crystal & space group & functional & result \\
\hline
CaNi₃Al₂ & P6/mmm & r2SCAN meta-GGA & ⟨V_Bader⟩(Ca) 13.1 Å³; ⟨V_Bader⟩(Ni) 20.0 Å³; ⟨V_Bader⟩(Al) 8.2 Å³ \\
Li₆Fe₅O₁₂ & C2 & r2SCAN+U & ⟨V_Bader⟩(Li) 2.8 Å³; ⟨V_Bader⟩(Fe) 7.1 Å³; ⟨V_Bader⟩(O) 13.0 Å³ \\
Ba3PtIn3Sn2 & P-62m & r2SCAN meta-GGA & ⟨V_Bader⟩(Ba) 28.1 Å³; ⟨V_Bader⟩(Pt) 31.4 Å³; ⟨V_Bader⟩(In) 28.5 Å³; ⟨V_Bader⟩(Sn) 39.0 Å³ \\
Ba₂Ca₇ & P6̄2m & r2SCAN meta-GGA & ⟨V_Bader⟩(Ba) 48.2 Å³; ⟨V_Bader⟩(Ca) 46.6 Å³ \\
La₈Au₂Zn & C2/m & r2SCAN meta-GGA & ⟨V_Bader⟩(La) 29.7 Å³; ⟨V_Bader⟩(Au) 36.2 Å³; ⟨V_Bader⟩(Zn) 32.9 Å³ \\
MnIn₄SnSe₈ & R3m & r2SCAN+rVV10 & ⟨V_Bader⟩(Mn) 12.4 Å³; ⟨V_Bader⟩(In) 18.2 Å³; ⟨V_Bader⟩(Sn) 23.1 Å³; ⟨V_Bader⟩(Se) 31.8 Å³ \\
La2NiGe3 & Fmmm & r2SCAN meta-GGA & ⟨V_Bader⟩(La) 22.8 Å³; ⟨V_Bader⟩(Ni) 18.0 Å³; ⟨V_Bader⟩(Ge) 23.4 Å³ \\
LaInBi₃ & P2₁/m & r2SCAN+rVV10 & ⟨V_Bader⟩(La) 25.1 Å³; ⟨V_Bader⟩(In) 28.4 Å³; ⟨V_Bader⟩(Bi) 35.9 Å³ \\
T2-MgAl₂C₂ & - & r2SCAN meta-GGA & ⟨V_Bader⟩(Mg) 5.3 Å³; ⟨V_Bader⟩(Al) 4.2 Å³; ⟨V_Bader⟩(C) 21.6 Å³ \\
Ti₅MnCo₄ & P4/mmm & r2SCAN meta-GGA & ⟨V_Bader⟩(Ti) 9.8 Å³; ⟨V_Bader⟩(Mn) 16.2 Å³; ⟨V_Bader⟩(Co) 16.7 Å³ \\
BaCrC & P4/nmm & r2SCAN+rVV10 & ⟨V_Bader⟩(Ba) 37.9 Å³; ⟨V_Bader⟩(Cr) 10.3 Å³; ⟨V_Bader⟩(C) 16.1 Å³ \\
Sr₂Rh₄PtB₄ & Fmmm & r2SCAN meta-GGA & ⟨V_Bader⟩(Sr) 16.6 Å³; ⟨V_Bader⟩(Rh) 16.9 Å³; ⟨V_Bader⟩(Pt) 21.4 Å³; ⟨V_Bader⟩(B) 9.0 Å³ \\
Ca₃Pd₂Zn₂P₄ & P3̄m1 & r2SCAN meta-GGA & ⟨V_Bader⟩(Ca) 13.5 Å³; ⟨V_Bader⟩(Pd) 22.1 Å³; ⟨V_Bader⟩(Zn) 14.2 Å³; ⟨V_Bader⟩(P) 25.4 Å³ \\
LiV₂F₁₀·2H₂O & P1 & r2SCAN+U+rVV10 & ⟨V_Bader⟩(Li) 3.0 Å³; ⟨V_Bader⟩(V) 6.2 Å³; ⟨V_Bader⟩(O) 15.1 Å³; ⟨V_Bader⟩(H) 1.5 Å³; ⟨V_Bader⟩(F) 14.5 Å³ \\
Nb₃CoAl₃Ge₂ & P6̄2m & r2SCAN meta-GGA & ⟨V_Bader⟩(Nb) 15.7 Å³; ⟨V_Bader⟩(Co) 22.9 Å³; ⟨V_Bader⟩(Al) 7.3 Å³; ⟨V_Bader⟩(Ge) 22.1 Å³ \\
YPd4In3 & P4/mmm & r2SCAN meta-GGA & ⟨V_Bader⟩(Y) 14.1 Å³; ⟨V_Bader⟩(Pd) 20.1 Å³; ⟨V_Bader⟩(In) 17.6 Å³ \\
Mn₄SbSe₈ & R3̄m & r2SCAN meta-GGA & ⟨V_Bader⟩(Mn) 11.0 Å³; ⟨V_Bader⟩(Sb) 21.7 Å³; ⟨V_Bader⟩(Se) 30.5 Å³ \\
monoclinic Pt₃Si & - & r2SCAN meta-GGA & ⟨V_Bader⟩(Pt) 17.4 Å³; ⟨V_Bader⟩(Si) 7.5 Å³ \\
YbNi3Ga2 & P6/mmm & r2SCAN meta-GGA & ⟨V_Bader⟩(Yb) 15.6 Å³; ⟨V_Bader⟩(Ni) 14.2 Å³; ⟨V_Bader⟩(Ga) 14.7 Å³ \\
Li2AuNpO6 & C2/m & r2SCAN meta-GGA & ⟨V_Bader⟩(Li) 3.1 Å³; ⟨V_Bader⟩(Au) 19.3 Å³; ⟨V_Bader⟩(Np) 13.5 Å³; ⟨V_Bader⟩(O) 14.5 Å³ \\
YAg₂Ge₂ & I4/mmm & r2SCAN meta-GGA & ⟨V_Bader⟩(Y) 16.9 Å³; ⟨V_Bader⟩(Ag) 19.4 Å³; ⟨V_Bader⟩(Ge) 21.2 Å³ \\
ordered RbHg₀.₅Zn₁.₅F₆ & P2₁/m & r2SCAN meta-GGA & ⟨V_Bader⟩(Rb) 27.7 Å³; ⟨V_Bader⟩(Hg) 15.7 Å³; ⟨V_Bader⟩(Zn) 7.8 Å³; ⟨V_Bader⟩(F) 14.6 Å³ \\
KMo₃S₃ & P6₃/m & r2SCAN meta-GGA & ⟨V_Bader⟩(K) 21.4 Å³; ⟨V_Bader⟩(Mo) 14.1 Å³; ⟨V_Bader⟩(S) 28.8 Å³ \\
AuF₅ & C2/c & r2SCAN+rVV10 & ⟨V_Bader⟩(Au) 11.9 Å³; ⟨V_Bader⟩(F) 13.9 Å³ \\
Sr₂AgZn₂ & C2/m & r2SCAN meta-GGA & ⟨V_Bader⟩(Sr) 22.6 Å³; ⟨V_Bader⟩(Ag) 32.0 Å³; ⟨V_Bader⟩(Zn) 31.6 Å³ \\
AgCuSe & C2/m & r2SCAN meta-GGA & ⟨V_Bader⟩(Ag) 19.6 Å³; ⟨V_Bader⟩(Cu) 14.2 Å³; ⟨V_Bader⟩(Se) 26.2 Å³ \\
LaGaSn₂ & P4/mmm & r2SCAN meta-GGA & ⟨V_Bader⟩(La) 22.6 Å³; ⟨V_Bader⟩(Ga) 23.2 Å³; ⟨V_Bader⟩(Sn) 28.7 Å³ \\
RbCrCl₃ & P1̄ & r2SCAN+U+rVV10 & ⟨V_Bader⟩(Rb) 28.1 Å³; ⟨V_Bader⟩(Cr) 11.3 Å³; ⟨V_Bader⟩(Cl) 30.1 Å³ \\
C15 PuCo₂ & Fd3̄m & r2SCAN meta-GGA & ⟨V_Bader⟩(Pu) 18.8 Å³; ⟨V_Bader⟩(Co) 13.4 Å³ \\
Ti₆PtZn₅ & Cmmm & r2SCAN meta-GGA & ⟨V_Bader⟩(Ti) 11.7 Å³; ⟨V_Bader⟩(Pt) 24.5 Å³; ⟨V_Bader⟩(Zn) 17.9 Å³ \\
Sc6CAs2 & P21/c & r2SCAN meta-GGA & ⟨V_Bader⟩(Sc) 15.5 Å³; ⟨V_Bader⟩(C) 18.6 Å³; ⟨V_Bader⟩(As) 31.9 Å³ \\
EuPdIn & Pnma & r2SCAN meta-GGA & ⟨V_Bader⟩(Eu) 20.8 Å³; ⟨V_Bader⟩(Pd) 26.0 Å³; ⟨V_Bader⟩(In) 24.1 Å³ \\